Simulation summary

NaSrAs (space group F-43m, #216) was studied in r2SCAN meta-GGA, where its density ρ equals 3.31 g/cm^3, its energy above the convex hull of competing phases equals 25 meV/atom and its cohesive energy equals 2.96 eV/atom.